First-principles data

* rhombohedral Li2LaIO6 (space group #148): r²SCAN unit-cell volume (hexagonal axes, Z = 3) 376.8 Å³, volume per atom 12.56 Å³
* rhombohedral Ba2SrY4O9 (space group #146): PBEsol unit cell volume (hexagonal axes) 788.0 Å³, number of formula units Z 3
* Sc3Ru2Ga (space group P4/mmm): MACE-MPA-0 (machine-learned potential) conventional cell volume (Z = 1) 103.8 Å³, volume per atom 17.30 Å³
* tetragonal Cd4CCl4 (space group #139): PBE unit-cell volume 360.1 Å³, number of formula units Z 2, volume per atom 20.01 Å³
* hexagonal SrPdP (space group #194): PBEsol+SOC cell volume V (Z = 2) 128.9 Å³
* monoclinic Ag8Hg3Sn4TcTe8Se8 (space group #5): r2SCAN+rVV10 volume of the unit cell 1926 Å³, number of atoms in the cell 64, volume per atom 30.09 Å³
* SrPb2SnTe4 (space group R-3m): HSEsol volume of the unit cell (hexagonal axes) 807.1 Å³, number of atoms in the cell 24
* body-centered cubic lanthanum: LDA volume of the unit cell 66.56 Å³, number of atoms in the cell 2
* triclinic Ga5SnSb3Te (space group #1): r2SCAN+rVV10 unit cell volume (10 atoms) 288.5 Å³
* Al2Si2O7 (space group C2/m): r2SCAN-L conventional cell volume (22 atoms) 215.0 Å³
* monoclinic Sr2CaMgC4O12 (space group #6): PBE conventional cell volume (Z = 1) 243.0 Å³
* spinel MgRh2O4: PBEsol cell volume V (56 atoms) 627.8 Å³, volume per atom 11.21 Å³
* cubic AgTi4Te8 (space group #216): r2SCAN+rVV10 cell volume (Z = 4) 1459 Å³
* tetragonal Nb3Al2 (space group #127): PET-MAD-S 1.6 (machine-learned potential) cell volume V (10 atoms) 171.0 Å³
* rhombohedral Mg2TiSnO6 (space group #146): r²SCAN unit cell volume (hexagonal axes, Z = 3) 323.0 Å³
* Ba2AuSb (space group R-3m): r²SCAN cell volume V (hexagonal axes) 423.5 Å³, number of formula units Z 3